According to r2SCAN, Zn4P6N12S (space group I-43m) (at 300 K) has a lattice thermal conductivity κ$_{pure}$ of isotopically pure material of 30 W m-1 K-1, a C$_{V}$ per unit volume of 2.08 MJ/(m³ K), a heat-capacity-weighted anharmonic linewidth (% of frequency) of 0.77 and a 100 × F$_{cubic}$/F$_{harmonic}$ at classical thermal displacements of 12.